compound, space group, functional, result
orthorhombic samarium cobaltite, -, r2SCAN+U, average QTAIM charge of Sm 2.21 e; average QTAIM charge of Co 1.51 e; average QTAIM charge of O -1.24 e
C21H14IN, P-1, r2SCAN+rVV10, average QTAIM charge of C 0.01 e; average QTAIM charge of H 0.07 e; average QTAIM charge of N -1.29 e; average QTAIM charge of I 0.13 e
GeNa8P4, Fd-3m, r2SCAN, average QTAIM charge of Na 0.80 e; average QTAIM charge of Ge 0.52 e; average QTAIM charge of P -1.74 e
MgO5SrU, C2/c, r2SCAN, average QTAIM charge of Sr 1.66 e; average QTAIM charge of Mg 1.75 e; average QTAIM charge of U 3.00 e; average QTAIM charge of O -1.28 e